First-principles data

Zr4GeTe4 (space group C2/m, monoclinic) by r2SCAN+rVV10 -> CIELAB lightness 72, a* 1, b* value 9, CIELAB chroma C* 10
Y4GeBiTe2 (space group P2/m) by r2SCAN+rVV10 -> CIELAB lightness 67, a* -1, b* value 6, CIELAB chroma C* 6
GaAuV2 (space group P4/nmm, tetragonal) by DFT (r2SCAN) -> CIELAB lightness 78, a* -1, b* value -2, CIELAB chroma C* 2
Al2Ra3Ge2 (space group Immm, orthorhombic) by DFT (r2SCAN) -> CIELAB lightness 72, a* 2, b* value -2, CIELAB chroma C* 3